DFT results

According to a learned potential, on slabs that it relaxed and DFT didn't, Sc₇As₂Te₂ in Imm2 has a mean surface energy of the equilibrium shape, from slabs that a learned potential relaxed and DFT didn't of 1.16 J/m², a share of the equilibrium shape on its main form of face, from slabs that a learned potential relaxed and DFT didn't of 14 %, a flatness of the equilibrium shape, from slabs that a learned potential relaxed and DFT didn't of 1.124, an elongation of the equilibrium shape, from slabs that a learned potential relaxed and DFT didn't of 1.09 and a sphericity of the equilibrium shape, from slabs that a learned potential relaxed and DFT didn't of 0.97.
At the r2SCAN+rVV10 level, C₁₆H₁₃FO₃S in P1̄ shows a formation energy of -0.2 eV/atom.
At the r2SCAN level, the (100) surface of AlCr₂VB₄ in Pmmm (Cr₂B₂ termination above VAlB₂ and, on the other side, VAlB₂ termination above Cr₂B₂) shows a mean surface energy of 3.36 J/m² and a mean tensile surface stress averaged over directions of 1.8 N/m.
According to r2SCAN, NiY₂Si₃ in P6/mmm has an electrons per atom (filled shells, Y 4d) of 2.2, a band centre from the Fermi level (filled shells, Y 4d) of -2.62 eV, an electrons per atom (filled shells, Ni 3d) of 8.9, a band centre from the Fermi level (filled shells, Ni 3d) of -2.22 eV, an electrons per atom (filled shells, Si 3p) of 3.0 and a band centre from the Fermi level (filled shells, Si 3p) of -3.55 eV.
At the Stillinger-Weber (force field) level, Zn₄HgCd₃S₈ in R3m shows a volume of 22 Å³/atom.
According to PET-OMAD-S (machine-learned potential), WZrO₄ in I4₁/amd has a bulk modulus of 295 GPa.
According to r2SCAN, Zn₁₅Ag₂La₂ in R3̄m has a plasma frequency of 3.79 eV, a rms Fermi velocity of 4.95 ×10⁵ m/s, a resistivity times mean free path of 18.5 ×10⁻¹⁶ Ω m², a lowest plasma frequency of 3.53 eV, a highest plasma frequency of 4.27 eV and a resistivity times mean free path along best axis of 15.0 ×10⁻¹⁶ Ω m².
At the r2SCAN level, CoFe₃W₂ in P6₃/mmc shows a magnetisation of 1.44 T and a spin polarisation at Fermi level of -28 %.
At the r2SCAN level, Ir₂ZrSc in P4/mmm shows a formation energy of -1.0 eV/atom.
At the r2SCAN+rVV10 level, I-4 Ni3P(110) on F-43m ZrCoBi(110) (remark: this method failed a lab check: work of separation) shows a work of separation of 2.48 J/m².
At the r2SCAN+rVV10 level, the (100) surface of RhSrSb in P2₁/c (Sr termination above Sb) shows a surface energy of 0.7 J/m2.
At the r2SCAN level, AgIr₂Y₂ in Immm shows an absorption of a small sphere in water (400 to 700 nm) of 14 μm²/μm³ and an absorption of a small sphere in water (700 to 1350 nm) of 6.2 μm²/μm³.
At the PBEsol level, the (10-10) surface of La4In3 in R-3 (8.4 Å film) shows a density of states within about 0.2 eV of the Fermi level of 0.995 states/eV per atom.
According to PBEsol, AuZn2 in C2/m has a formation energy of -0.2 eV/atom.
According to HSE06, Ba2InSbO6 in Fm-3m has a formation energy of -2.2 eV/atom.
At the r2SCAN+rVV10 level, PdSe₂O₅ in C2/c (temp. 600 K) shows a lattice thermal conductivity of 1.9 W/(m K), an isotopically pure lattice thermal conductivity of 1.9 W/(m K), a lattice thermal conductivity in 100 nm grains of 1.7 W/(m K), a lattice thermal diffusivity of 0.72 mm²/s, an isochoric heat capacity of 2.66 MJ/(m³ K) and a heat capacity weighted anharmonic linewidth percent of frequency of 4.3.
At the HSE06 level, GeBi₂Te₄ in R3̄m (uniaxial strain ε = -2.4% along [112̄0]) shows a calculated smallest direct gap of 1.018 eV. In experiments on unstrained GeBi2Te4 (R-3m), the band gap is 0.18 eV.
At the PET-OMat-S (machine-learned potential) level, Ti₆GeSi in P6̄m2 (remark: without LO-TO splitting) shows a highest zone-center phonon of 326 cm-1.
According to r2SCAN, Zr3Rh in Cmcm has a resistivity rise at 300 K of 0.35 % per K, a resistivity at 77 K of 16 μΩ cm, a resistivity of 8nm wire along best of three axes at 300 K of 74 μΩ cm, a current weighted mean free path at 300 K of 2.4 nm, a Drude lifetime at 300 K of 6.0 fs and an electronic thermal conductivity by Wiedemann Franz at 300 K of 8.7 W/(m K).
At the r2SCAN level, FeBaSO₆ in P312 shows a formation energy of -1.7 eV/atom.
At the r2SCAN level, AuY₂Se in Cmcm shows a bulk modulus of 84 GPa.
At the r2SCAN level, AuPdSr₂N in P4/mmm shows a bulk over shear modulus of 2.12, a longitudinal sound speed of 3.86 km/s, a transverse sound speed of 2.08 km/s, a mean sound speed of 2.32 km/s, a Debye temperature of 246 K and a minimum lattice thermal conductivity of 0.56 W/(m K).
According to r2SCAN, Ni₃CoY₂ in R3̄m has a nearest neighbours (Co–Ni) of 2.52 Å and a nearest neighbours (Y–Ni) of 2.95 Å.
According to PBEsol, MgPb₂N₆C₆O₆ in R3̄ (keeping the Ba₂MgN₆C₆O₆ lattice) has a lowest optical phonon at the zone centre (negative if imaginary) of 38.82 cm⁻¹.
At the r2SCAN, Reuss's bound at 300 K level, Co₁₀FeB₃ in Fm3̄m shows a Reuss bulk modulus at 300 K by r2SCAN of 213.0 GPa.
At the r2SCAN level, In₂Zn₂Rh₃ in C2/m shows a reflectance (450 nm) of 45 %, a reflectance (550 nm) of 51 %, a reflectance (633 nm) of 56 % and a reflectance (650 nm) of 57 %.
At the MACE-MPA-0 (machine-learned potential) level, GaAl₃In₆P₁₀ in Pm (-3% equibiaxial strain in (100)) shows a volume of 23 Å³/atom.
According to r2SCAN, OsNa₃H₇ in P4₂/mnm has a vibrational free energy (50 K) of 141 meV/atom, a vibrational free energy (100 K) of 139 meV/atom, a vibrational free energy (200 K) of 130 meV/atom, a vibrational free energy (298 K) of 116 meV/atom, a vibrational free energy (600 K) of 47 meV/atom and a vibrational free energy (1000 K) of -89 meV/atom.
At the r2SCAN+U+rVV10 level, CsCrCl3 in C2/c shows a calculated band gap of 1.6 eV.
According to HSE06 + SOC, holes in SrCaGaGeN in P21/m has a Seebeck coefficient at 900 K (doping 1e+18 per cm³) of 199 μV/K, a Seebeck coefficient at 900 K (doping 1e+19 per cm³) of 294 μV/K, a Seebeck coefficient at 900 K (doping 1e+20 per cm³) of 187 μV/K and a Seebeck coefficient at 900 K (doping 1e+21 per cm³) of 54 μV/K.
According to PBEsol, Mg₂Si₂PSbAs₂ in C2 (+3% (001) biaxial strain, out-of-plane dimension fixed) (remark: doubtful) has a static dielectric constant of 14.
At the r2SCAN level, NpLa₃O₈ in Cmcm shows an electrons per atom (filled shells, Np 5f) of 3.5, a band centre from the valence band top (filled shells, Np 5f) of -2.19 eV, an electrons per atom (filled shells, O 2p) of 4.6 and a band centre from the valence band top (filled shells, O 2p) of -1.90 eV.